Simulation summary

When Ta4MoC4 in I4/m is calculated with r2SCAN, the net magnetic moment is 0.00 μB per atom.
We ran r2SCAN+rVV10 shifted to the HSE06 gap on K2PrErS4 in P2/m, No. 10 (remark: 4f levels left out) and found that its onset of direct absorption at 1 per μm is 3.58 eV, its computed onset above band gap is 0.47 eV, its onset of direct absorption at 10 per μm is 3.79 eV, its direct absorption at 589 nm is 0.00 per μm and its efficiency of an ideal solar cell 0.5 μm thick by direct absorption is 1.2 %.